First-principles data

We ran r²SCAN+SOC on free carriers (electrons) in monoclinic ordered ZnTe0.5S0.5 [Cm] and found that its Seebeck coefficient at 600 K (doping 1e+18 per cm³) is -350 μV/K, its Seebeck coefficient at 600 K (doping 1e+19 per cm³) is -168 μV/K and its Seebeck coefficient at 600 K (doping 1e+20 per cm³) is -62 μV/K.
When p-type transport in orthorhombic ZrPtSi [Pnma] is calculated with r²SCAN+SOC (remark: The undoped crystal's own electrons and holes change the coefficient by 10 μV/K or more up to 10²¹ per cm³ at 300 K, up to 10²¹ at 600 K and up to 10²¹ at 900 K, and the second set's often at heavier doping and lower temperature too. Those values, of which some even have their sign reversed, hang on the overlap, and on giving electrons and holes the same relaxation time. HSE06 gives these bands no gap), the Seebeck coefficient at 600 K (doping 1e+18 per cm³) is -12 μV/K, the Seebeck coefficient at 600 K (doping 1e+19 per cm³) is -11 μV/K, the Seebeck coefficient at 600 K (doping 1e+20 per cm³) is 0 μV/K and the Seebeck coefficient at 600 K (doping 1e+21 per cm³) is 59 μV/K.
We ran r²SCAN+SOC on p-type transport in clinopyroxene CaZnGe2O6 (remark: The holes are so heavy that they may hop rather than move in bands, which the calculation assumes) and found that its Seebeck coefficient at 600 K (doping 1e+18 per cm³) is 824 μV/K, its Seebeck coefficient at 600 K (doping 1e+19 per cm³) is 626 μV/K, its Seebeck coefficient at 600 K (doping 1e+20 per cm³) is 428 μV/K and its Seebeck coefficient at 600 K (doping 1e+21 per cm³) is 233 μV/K.
When p-type transport in monoclinic Ag2Al2GeO6 [C2/m] is calculated with HSE06+SOC, the Seebeck coefficient at 600 K (doping 1e+18 per cm³) is 720 μV/K, the Seebeck coefficient at 600 K (doping 1e+19 per cm³) is 522 μV/K, the Seebeck coefficient at 600 K (doping 1e+20 per cm³) is 324 μV/K and the Seebeck coefficient at 600 K (doping 1e+21 per cm³) is 132 μV/K.
We ran r²SCAN+SOC on holes in CaIn2O4 [Pnma] and found that its Seebeck coefficient at 600 K (doping 1e+18 per cm³) is 844 μV/K, its Seebeck coefficient at 600 K (doping 1e+19 per cm³) is 646 μV/K, its Seebeck coefficient at 600 K (doping 1e+20 per cm³) is 447 μV/K and its Seebeck coefficient at 600 K (doping 1e+21 per cm³) is 249 μV/K.
We ran HSE06+SOC on p-type transport in tetragonal ordered In0.5Al0.5Sb [P-4m2] and found that its Seebeck coefficient at 600 K (doping 1e+18 per cm³) is 494 μV/K, its Seebeck coefficient at 600 K (doping 1e+19 per cm³) is 306 μV/K and its Seebeck coefficient at 600 K (doping 1e+20 per cm³) is 149 μV/K.
When p-type transport in monoclinic SrZrGe2O7 [C2] is calculated with HSE06+SOC, the Seebeck coefficient at 600 K (doping 1e+18 per cm³) is 775 μV/K, the Seebeck coefficient at 600 K (doping 1e+19 per cm³) is 577 μV/K, the Seebeck coefficient at 600 K (doping 1e+20 per cm³) is 380 μV/K and the Seebeck coefficient at 600 K (doping 1e+21 per cm³) is 190 μV/K.
When free carriers (electrons) in tetragonal ordered Sn0.8Ge0.2Se [I4] is calculated with r²SCAN+SOC (remark: The undoped crystal's own electrons and holes change the coefficient by 10 μV/K or more up to 10¹⁹ per cm³ at 600 K and up to 10²⁰ at 900 K, and the second set's often at heavier doping and lower temperature too. Those values hang on the gap, and on giving electrons and holes the same relaxation time. r2SCAN usually makes a gap too narrow. HSE06 gives these bands a gap of 0.34 eV), the Seebeck coefficient at 600 K (doping 1e+18 per cm³) is -78 μV/K, the Seebeck coefficient at 600 K (doping 1e+19 per cm³) is -262 μV/K, the Seebeck coefficient at 600 K (doping 1e+20 per cm³) is -152 μV/K and the Seebeck coefficient at 600 K (doping 1e+21 per cm³) is -58 μV/K.
We ran r²SCAN+SOC on p-type transport in orthorhombic CsCu2Br3 [Cmcm] and found that its Seebeck coefficient at 600 K (doping 1e+18 per cm³) is 697 μV/K, its Seebeck coefficient at 600 K (doping 1e+19 per cm³) is 499 μV/K, its Seebeck coefficient at 600 K (doping 1e+20 per cm³) is 303 μV/K and its Seebeck coefficient at 600 K (doping 1e+21 per cm³) is 117 μV/K.
We ran HSE06+SOC on p-type transport in triclinic MoSb2O6 [P-1] and found that its Seebeck coefficient at 600 K (doping 1e+18 per cm³) is 695 μV/K, its Seebeck coefficient at 600 K (doping 1e+19 per cm³) is 497 μV/K, its Seebeck coefficient at 600 K (doping 1e+20 per cm³) is 299 μV/K and its Seebeck coefficient at 600 K (doping 1e+21 per cm³) is 109 μV/K.
When p-type transport in monoclinic Ba2SiSe4 [P21/m] is calculated with r²SCAN+SOC, the Seebeck coefficient at 600 K (doping 1e+18 per cm³) is 641 μV/K, the Seebeck coefficient at 600 K (doping 1e+19 per cm³) is 443 μV/K, the Seebeck coefficient at 600 K (doping 1e+20 per cm³) is 250 μV/K and the Seebeck coefficient at 600 K (doping 1e+21 per cm³) is 85 μV/K.
We ran HSE06+SOC on p-type transport in orthorhombic La3BiO4Se3 [Amm2] and found that its Seebeck coefficient at 600 K (doping 1e+18 per cm³) is 730 μV/K, its Seebeck coefficient at 600 K (doping 1e+19 per cm³) is 532 μV/K, its Seebeck coefficient at 600 K (doping 1e+20 per cm³) is 334 μV/K and its Seebeck coefficient at 600 K (doping 1e+21 per cm³) is 136 μV/K.
We ran r²SCAN+SOC on free carriers (electrons) in cubic Ag4(SO4)Te [P213] and found that its Seebeck coefficient at 600 K (doping 1e+18 per cm³) is -448 μV/K, its Seebeck coefficient at 600 K (doping 1e+19 per cm³) is -255 μV/K and its Seebeck coefficient at 600 K (doping 1e+20 per cm³) is -96 μV/K.
We ran HSE06+SOC on holes in WSe2 [P-6m2] and found that its Seebeck coefficient at 600 K (doping 1e+18 per cm³) is 625 μV/K, its Seebeck coefficient at 600 K (doping 1e+19 per cm³) is 428 μV/K, its Seebeck coefficient at 600 K (doping 1e+20 per cm³) is 237 μV/K and its Seebeck coefficient at 600 K (doping 1e+21 per cm³) is 68 μV/K.
When electrons in Ba2CaGa2As4 [C2/m] is calculated with r²SCAN+SOC (remark: The undoped crystal's own electrons and holes change the coefficient by 10 μV/K or more up to 10¹⁸ per cm³ at 300 K, up to 10¹⁹ at 600 K and up to 10²⁰ at 900 K, and the second set's often at heavier doping and lower temperature too. Those values hang on the gap, and on giving electrons and holes the same relaxation time. r2SCAN usually makes a gap too narrow. HSE06 gives these bands a gap of 0.52 eV), the Seebeck coefficient at 600 K (doping 1e+18 per cm³) is -122 μV/K, the Seebeck coefficient at 600 K (doping 1e+19 per cm³) is -199 μV/K, the Seebeck coefficient at 600 K (doping 1e+20 per cm³) is -172 μV/K and the Seebeck coefficient at 600 K (doping 1e+21 per cm³) is -26 μV/K.
We ran HSE06+SOC on holes in HgCd4Se5 [R3m] and found that its Seebeck coefficient at 600 K (doping 1e+18 per cm³) is 539 μV/K, its Seebeck coefficient at 600 K (doping 1e+19 per cm³) is 344 μV/K, its Seebeck coefficient at 600 K (doping 1e+20 per cm³) is 170 μV/K and its Seebeck coefficient at 600 K (doping 1e+21 per cm³) is 71 μV/K.
We ran r²SCAN+SOC on electrons in La2WN4 [Fddd] and found that its Seebeck coefficient at 600 K (doping 1e+18 per cm³) is -493 μV/K, its Seebeck coefficient at 600 K (doping 1e+19 per cm³) is -298 μV/K and its Seebeck coefficient at 600 K (doping 1e+20 per cm³) is -125 μV/K.
When electrons in BiSc3(BO3)4 [R32] is calculated with HSE06+SOC, the Seebeck coefficient at 600 K (doping 1e+18 per cm³) is -752 μV/K, the Seebeck coefficient at 600 K (doping 1e+19 per cm³) is -554 μV/K, the Seebeck coefficient at 600 K (doping 1e+20 per cm³) is -357 μV/K and the Seebeck coefficient at 600 K (doping 1e+21 per cm³) is -163 μV/K.
When p-type transport in orthorhombic Al2SnO4 [Ama2] is calculated with r²SCAN+SOC, the Seebeck coefficient at 600 K (doping 1e+18 per cm³) is 785 μV/K, the Seebeck coefficient at 600 K (doping 1e+19 per cm³) is 587 μV/K, the Seebeck coefficient at 600 K (doping 1e+20 per cm³) is 389 μV/K and the Seebeck coefficient at 600 K (doping 1e+21 per cm³) is 197 μV/K.
We ran r²SCAN+SOC on free carriers (electrons) in rhombohedral K3AuSe2 [R-3c] and found that its Seebeck coefficient at 600 K (doping 1e+18 per cm³) is -509 μV/K, its Seebeck coefficient at 600 K (doping 1e+19 per cm³) is -313 μV/K and its Seebeck coefficient at 600 K (doping 1e+20 per cm³) is -135 μV/K.
When free carriers (electrons) in hexagonal ordered W0.25Mo0.75Te1.5Se0.5 [P-6m2] is calculated with r²SCAN+SOC (remark: The undoped crystal's own electrons and holes change the coefficient by 10 μV/K or more up to 10¹⁸ per cm³ at 600 K and up to 10¹⁹ at 900 K, and the second set's often at heavier doping and lower temperature too. Those values hang on the gap, and on giving electrons and holes the same relaxation time. r2SCAN usually makes a gap too narrow), the Seebeck coefficient at 600 K (doping 1e+18 per cm³) is -269 μV/K, the Seebeck coefficient at 600 K (doping 1e+19 per cm³) is -298 μV/K and the Seebeck coefficient at 600 K (doping 1e+20 per cm³) is -115 μV/K.
When p-type transport in orthorhombic Hg2CdTe2Se [Cmc21] is calculated with HSE06+SOC, the Seebeck coefficient at 600 K (doping 1e+18 per cm³) is -13 μV/K, the Seebeck coefficient at 600 K (doping 1e+19 per cm³) is 335 μV/K, the Seebeck coefficient at 600 K (doping 1e+20 per cm³) is 180 μV/K and the Seebeck coefficient at 600 K (doping 1e+21 per cm³) is 53 μV/K.
When free carriers (electrons) in orthorhombic RbC8 [Fddd] is calculated with HSE06+SOC, the Seebeck coefficient at 600 K (doping 1e+18 per cm³) is -11 μV/K, the Seebeck coefficient at 600 K (doping 1e+19 per cm³) is -11 μV/K and the Seebeck coefficient at 600 K (doping 1e+20 per cm³) is -10 μV/K.
When free carriers (electrons) in tetragonal AgVF6 [P42/mcm] is calculated with HSE06+SOC (remark: The electrons are so heavy that they may hop rather than move in bands, which the calculation assumes), the Seebeck coefficient at 600 K (doping 1e+18 per cm³) is -898 μV/K, the Seebeck coefficient at 600 K (doping 1e+19 per cm³) is -700 μV/K, the Seebeck coefficient at 600 K (doping 1e+20 per cm³) is -502 μV/K and the Seebeck coefficient at 600 K (doping 1e+21 per cm³) is -303 μV/K.
When holes in HgGeSe [P3m1] is calculated with r²SCAN+SOC (remark: The undoped crystal's own electrons and holes change the coefficient by 10 μV/K or more up to 10¹⁹ per cm³ at 300 K, up to 10²⁰ at 600 K and up to 10²⁰ at 900 K, and the second set's often at heavier doping and lower temperature too. Those values, of which some even have their sign reversed, hang on the gap, and on giving electrons and holes the same relaxation time. r2SCAN usually makes a gap too narrow. HSE06 gives these bands a gap of 0.20 eV), the Seebeck coefficient at 600 K (doping 1e+18 per cm³) is -35 μV/K, the Seebeck coefficient at 600 K (doping 1e+19 per cm³) is 27 μV/K, the Seebeck coefficient at 600 K (doping 1e+20 per cm³) is 142 μV/K and the Seebeck coefficient at 600 K (doping 1e+21 per cm³) is 40 μV/K.
When free carriers (electrons) in brannerite-type CdV2O6 [C2/m] is calculated with r²SCAN+SOC, the Seebeck coefficient at 600 K (doping 1e+18 per cm³) is -823 μV/K, the Seebeck coefficient at 600 K (doping 1e+19 per cm³) is -624 μV/K, the Seebeck coefficient at 600 K (doping 1e+20 per cm³) is -427 μV/K and the Seebeck coefficient at 600 K (doping 1e+21 per cm³) is -233 μV/K.
We ran r²SCAN+SOC on p-type transport in hexagonal BaAl(BO3)F2 [P-62c] (remark: The holes are so heavy that they may hop rather than move in bands, which the calculation assumes) and found that its Seebeck coefficient at 600 K (doping 1e+18 per cm³) is 846 μV/K, its Seebeck coefficient at 600 K (doping 1e+19 per cm³) is 647 μV/K, its Seebeck coefficient at 600 K (doping 1e+20 per cm³) is 448 μV/K and its Seebeck coefficient at 600 K (doping 1e+21 per cm³) is 248 μV/K.
We ran r²SCAN+SOC on free carriers (electrons) in monoclinic Na3TaF8 [C2/c] (remark: The electrons are so heavy that they may hop rather than move in bands, which the calculation assumes) and found that its Seebeck coefficient at 600 K (doping 1e+18 per cm³) is -798 μV/K, its Seebeck coefficient at 600 K (doping 1e+19 per cm³) is -600 μV/K, its Seebeck coefficient at 600 K (doping 1e+20 per cm³) is -401 μV/K and its Seebeck coefficient at 600 K (doping 1e+21 per cm³) is -200 μV/K.
When free carriers (electrons) in orthorhombic LiSrAs [Pnma] is calculated with HSE06+SOC, the Seebeck coefficient at 600 K (doping 1e+18 per cm³) is -575 μV/K, the Seebeck coefficient at 600 K (doping 1e+19 per cm³) is -380 μV/K, the Seebeck coefficient at 600 K (doping 1e+20 per cm³) is -208 μV/K and the Seebeck coefficient at 600 K (doping 1e+21 per cm³) is -86 μV/K.
We ran r²SCAN+SOC on holes in LBO (LiB3O5) [Pna21] (remark: The holes are so heavy that they may hop rather than move in bands, which the calculation assumes) and found that its Seebeck coefficient at 600 K (doping 1e+18 per cm³) is 770 μV/K, its Seebeck coefficient at 600 K (doping 1e+19 per cm³) is 572 μV/K, its Seebeck coefficient at 600 K (doping 1e+20 per cm³) is 374 μV/K and its Seebeck coefficient at 600 K (doping 1e+21 per cm³) is 179 μV/K.
We ran HSE06+SOC on free carriers (electrons) in orthorhombic SrCaMgAs2 [Cmc21] and found that its Seebeck coefficient at 600 K (doping 1e+18 per cm³) is -480 μV/K, its Seebeck coefficient at 600 K (doping 1e+19 per cm³) is -285 μV/K and its Seebeck coefficient at 600 K (doping 1e+20 per cm³) is -117 μV/K.
When free carriers (electrons) in orthorhombic Ta2O5 [Pbam] is calculated with HSE06+SOC, the Seebeck coefficient at 600 K (doping 1e+18 per cm³) is -612 μV/K, the Seebeck coefficient at 600 K (doping 1e+19 per cm³) is -415 μV/K, the Seebeck coefficient at 600 K (doping 1e+20 per cm³) is -228 μV/K and the Seebeck coefficient at 600 K (doping 1e+21 per cm³) is -93 μV/K.